DFT results

Compound  Space group  Method  Remark  Result
orthorhombic LaScO3  Pnma  revTPSS  -  volume of the unit cell (20 atoms) 266.4 Å³
CaMgAg2Au3  C2  HSE12s  -  volume of the unit cell 279.5 Å³; number of atoms in the cell 14; volume per atom 19.97 Å³
rhombohedral aluminum zirconium carbide (AlZrC$_2$)  R$\bar{3}$m  DFT-PBEsol  -  volume of the unit cell (hexagonal axes, Z = 3) 135.6 Å³
orthorhombic calcium monosilicide  Cmcm  DFT-r2SCAN  -  volume of the unit cell (Z = 8) 380.5 Å³
YTi4N6  C2  DFT-r2SCAN  -  volume of the unit cell (Z = 2) 246.8 Å³
Zr4IrPt3Ga2Al2  Imm2  DFT-r2SCAN  -  volume of the unit cell (Z = 2) 414.3 Å³
hexagonal nickel monoaluminide  P$\bar{6}$m2  DFT-PBEsol  -  volume of the unit cell (Z = 1) 24.42 Å³
orthorhombic Sc-Pd-Zn compound Sc$_2$Pd$_5$Zn  Pbam  DFT-r2SCAN  -  volume of the unit cell (Z = 2) 248.3 Å³
monoclinic chromium manganese sulfide (Cr$_3$MnS$_4$)  P2/m  PET-OMat-S (machine-learned potential)  not the ground state  volume of the unit cell (Z = 1) 119.9 Å³
orthorhombic scandium vanadium antimonide (ScVSb)  Pnma  MACE-MPA-0 (machine-learned potential)  -  volume of the unit cell 234.7 Å³; number of atoms in the cell 12; volume per atom 19.56 Å³
zircon-type YAsO4  I41/amd  DFT-r2SCAN  -  volume of the unit cell (Z = 4) 314.4 Å³
tetragonal Hf-Ni compound HfNi$_4$  I4/m  r2SCAN+rVV10  -  volume of the unit cell 121.4 Å³; number of atoms in the cell 10